First-principles data

At the r2SCAN+U level, Ba2 Cu1 O4 Zn1 [P4/mmm, no. 123] shows an average QTAIM charge of Ba of 1.55 e, an average QTAIM charge of Cu of 1.09 e, an average QTAIM charge of Zn of 0.94 e and an average QTAIM charge of O of -1.28 e. According to r2SCAN+rVV10, SnNTe [P21/c] has an average QTAIM charge of Sn of 0.69 e, an average QTAIM charge of N of -0.03 e and an average QTAIM charge of Te of -0.67 e. At the r2SCAN+rVV10 level, KAgHgSe2 [C2/m] shows an average QTAIM charge of K of 0.80 e, an average QTAIM charge of Ag of 0.23 e, an average QTAIM charge of Hg of 0.37 e and an average QTAIM charge of Se of -0.70 e. At the r²SCAN level, Ge1 Ni5 Sn1 [P4/mmm, no. 123] shows an average QTAIM charge of Ni of -0.12 e, an average QTAIM charge of Sn of 0.55 e and an average QTAIM charge of Ge of 0.07 e.